Computed values

tetragonal Sc5CoZn4 [P4/mmm, no. 123] by DFT (r2SCAN) => free-carrier plasma frequency 3.98 eV, root mean square (RMS) electron velocity on the Fermi surface 4.15 ×10⁵ m/s, λ × ρ0 13.6 ×10⁻¹⁶ Ω m², plasma frequency along the direction where it is lowest 3.29 eV, largest principal plasma frequency 4.29 eV, resistivity × MFP along the best axis 12.1 ×10⁻¹⁶ Ω m²
CaZr2Ir2 [I4/mmm], (105) surface by DFT (r2SCAN) => vacuum work function 3.2 eV
Si5O(PO4)6 [R-3], at 600 K by DFT (r2SCAN) => Λ_median of heat-carrying phonons 37 nm, median phonon group velocity (heat-carrying modes) 4.6 km s⁻¹, median phonon scattering time for heat-carrying modes 6.5 ps
tetragonal Cs2RbNbOF5 [I4mm, no. 107], (100) face, 9.9 Å thick film by hybrid DFT (HSE06) => vacuum work function 1.8 eV
trigonal Ac2O2(CN2) [P-3m1, no. 164] by DFT (r2SCAN) => E(VB) − E(VB−1) 0.04 eV
Cu4Al [P213], electrons by HSE06 + spin-orbit coupling => thermopower S with 1e+18 carriers/cm³ at 900 K 3 uV/K, thermopower S with 1e+19 carriers/cm³ at 900 K 3 uV/K, thermopower S with 1e+20 carriers/cm³ at 900 K 3 uV/K, thermopower S with 1e+21 carriers/cm³ at 900 K 3 uV/K
rhombohedral Sr3MgPtO6 [R-3c, no. 167], point defect Li_Mg by r2SCAN with HSE06 band edges (remark: further charges may be stable) => ZPL (e⁻ capture at q = 0) 3.51 eV, Franck–Condon shift for electron capture at charge 0 0.67 eV, average phonon energy for electron capture in charge state 0 68 meV, Huang–Rhys factor S (lower bound, electron capture, q = 0) 9.9, classical ΔEb for nonradiative electron capture at charge 0 3.00 eV, luminescence peak if a centre of charge 0 captures an electron radiatively 2.84 eV
rhombohedral SrCa8As6 [R-3, no. 148], point defect As_i, at the chemical potential limit most favorable to the defect by r2SCAN+rVV10 with HSE06 band edges => energy of formation for net charge -3 with the electron chemical potential at the VBM 6.06 eV
monoclinic Ba3Pt2Sb4 [C2/m, no. 12] by r2SCAN+rVV10 => unscreened Drude plasma frequency ħω_p 2.33 eV, minimum principal-axis bare plasma energy ħω_p,min 1.67 eV, lowest plasmon frequency 11.49 eV, solar energy absorption of an opaque layer 54 %, visible light transmittance of a 10 nm film 36 %, width of the hyperbolic region 0.00 eV
rhombohedral Sb2TeSe2 [R3m, no. 160], point defect H_i, at the chemical potential limit most favorable to the defect by r2SCAN+rVV10 with HSE06 band edges => energy of formation for net charge +1 with the electron chemical potential at the VBM 1.03 eV, energy of formation for net charge -1 with the electron chemical potential at the VBM 1.66 eV
monoclinic Y2OS2 [P2_1/c, no. 14], point defect Cr_Y, Wyckoff 4e, fractional coordinates (0.36, 0.55, 0.25), defect formation energy minimized over allowed chemical potentials by r2SCAN with HSE06 band edges (remark: further charges may be stable) => defect formation energy at mid-gap 1.66 eV
hexagonal ordered KZnAs0.5P0.5 [P-6m2, no. 187] by r2SCAN+rVV10 shifted to the HSE06 gap => calculated onset–gap separation (E_onset − E_gap) 0.05 eV, ideal solar conversion efficiency of a 0.5 micron thick PV cell without phonon-assisted absorption 30.1 %
Sc11Pt4Al9 [Cmmm] by DFT (r2SCAN) => interband ε2 at 0.5 eV 53, interband ε2 at 0.75 eV 39, interband ε2 at 1 eV 32, interband ε2 at 1.25 eV 26, interband ε2 at 1.5 eV 24, interband ε2 at 2 eV 23
Cs3H2F [P-3m1] by DFT (LDA) => electron effective mass m* 0.51 mₑ
CaHfSb2 [R-3m] by r2SCAN+rVV10 => free-carrier plasma frequency 2.55 eV, root mean square (RMS) electron velocity on the Fermi surface 6.23 ×10⁵ m/s, λ × ρ0 48.6 ×10⁻¹⁶ Ω m², plasma frequency along the direction where it is lowest 2.08 eV, largest principal plasma frequency 2.76 eV, resistivity × MFP along the best axis 41.9 ×10⁻¹⁶ Ω m²
hexagonal ZrAgIn [P6_3/mmc, no. 194] by DFT (r2SCAN) => R at λ = 450 nm 47 %, R at λ = 550 nm 49 %, R at λ = 633 nm 56 %, R at λ = 650 nm 57 %
orthorhombic ZnInAsSe [Pmn2_1, no. 31], temperature: 300, mass of: In, mass: 200.0 by Boltzmann equation in r2SCAN, with In's mass set to 200 => directionally averaged κL at room temperature from the r2SCAN phonon BTE with one element's mass altered 7.65 W/(m·K), r2SCAN Boltzmann-transport lattice thermal conductivity κl along the best-conducting direction at room temperature after mass substitution on one element 8.64 W/(m·K), lattice thermal conductivity along the least conductive direction at room temperature (BTE, r2SCAN, one element's atomic mass modified) 7.13 W/(m·K), lattice thermal conductivity anisotropy κ_max/κ_min at room temperature with one element's mass changed (BTE, r2SCAN) 1.21, isotopically pure average lattice thermal conductivity at room temperature (r2SCAN, BTE, one element's mass changed) 7.74 W/(m·K), mean relative phonon linewidth at room temperature (BTE, r2SCAN, one element's mass changed) 1.18 %
TeSe2 [Pbca] by r2SCAN+rVV10 => ΔHf 0.1 eV/atom
Ba2Mg6Si3 [P-62m] by DFT (r2SCAN) => interband ε2 at 3 eV 17, interband ε2 at 5 eV 4.3
rhombohedral Mn3TiSe6 [R3, no. 146] by DFT (r2SCAN) => second-order elastic constant C11 104 GPa, second-order elastic constant C12 52.9 GPa, second-order elastic constant C13 51.8 GPa, second-order elastic constant C33 101 GPa, second-order elastic constant C44 24.7 GPa, second-order elastic constant C14 -3.0 GPa
tetragonal La16Ni8O33 [I-4, no. 82] by DFT (r2SCAN) => theoretical density 7.06 g cm⁻³, ΔE vs. competing phases 11 meV/atom, energy of cohesion 6.34 eV/atom, density of states at the Fermi level 0.01 per eV per atom
tetragonal CaCuO2 [P4/mmm, no. 123], (201) face by r2SCAN+rVV10 => surface energy per unit area 1.5 J m-2
trigonal CsCdCoH6 [P312, no. 149] by AM05 => average volume per atom 14 Å^3/atom
cubic SrAg3Ti4O12 [Im-3, no. 204] by DFT (r2SCAN) => second-order elastic constant C11 368 GPa, second-order elastic constant C12 127 GPa, second-order elastic constant C44 103 GPa